Formula & Symmetry & Case & Theory & Result \\
\hline
ordered MgTe$_{0.5}$Se$_{0.5}$ & R3m & Au substituting for Mg & the study of a defect (r2SCAN+rVV10, against HSE06's band edges, with one trapped carrier's self-interaction removed) & defect formation energy E$_f$ (E$_F$ at midgap, most favorable chemical potentials) 1.06 eV \\
Li3CuS2 & P42/mcm & Ni on Cu's site & the study of a defect (r2SCAN, against HSE06's band edges) & defect formation energy E$_f$ (E$_F$ at midgap, most favorable chemical potentials) 1.08 eV \\
O$_6$Sc$_3$Y & Ia$\bar{3}$ & Pb substituting for Y & the study of a defect (r2SCAN, against HSE06's band edges) & defect formation energy E$_f$ (E$_F$ at midgap, most favorable chemical potentials) 1.05 eV \\
Cu2GaAlO4 & P2/c & N on O's site & the study of a defect (r2SCAN, against HSE06's band edges, with one trapped carrier's self-interaction removed) & defect formation energy E$_f$ (E$_F$ at midgap, most favorable chemical potentials) 2.99 eV \\
α-PtO2 & P-3m1 & Fe on Pt's site & the study of a defect (r2SCAN+rVV10, against HSE06's band edges) & defect formation energy E$_f$ (E$_F$ at midgap, most favorable chemical potentials) 0.96 eV \\
Cu2HgSnSe3S & Cm & interstitial Zn & the study of a defect (r2SCAN, against HSE06's band edges) & defect formation energy E$_f$ (E$_F$ at midgap, most favorable chemical potentials) 1.49 eV; ΔE$_f$ of the interstitial (E$_F$ at mid-gap, μ of the pure element) 0.23 eV \\
Cu$_2$MoO$_4$ & Fddd & Sb substituting for Mo & the study of a defect (r2SCAN, against HSE06's band edges, with one trapped carrier's self-interaction removed) & defect formation energy E$_f$ (E$_F$ at midgap, most favorable chemical potentials) 1.45 eV \\
BaNaSn & Imm2 & Cu interstitial & the study of a defect (r2SCAN, against HSE06's band edges) & defect formation energy E$_f$ (E$_F$ at midgap, most favorable chemical potentials) 0.68 eV; ΔE$_f$ of the interstitial (E$_F$ at mid-gap, μ of the pure element) 0.68 eV \\
Sr2SnO4 & Cmce & interstitial F & the study of a defect (r2SCAN, against HSE06's band edges, with one trapped carrier's self-interaction removed) & defect formation energy E$_f$ (E$_F$ at midgap, most favorable chemical potentials) 1.16 eV; ΔE$_f$ of the interstitial (E$_F$ at mid-gap, μ of the pure element) -2.71 eV \\
ordered W$_{0.75}$Mo$_{0.25}$Se$_2$ & P$\bar{6}$m2 & Bi substituting for Se & the study of a defect (r2SCAN+rVV10, against HSE06's band edges) & defect formation energy E$_f$ (E$_F$ at midgap, most favorable chemical potentials) 0.96 eV \\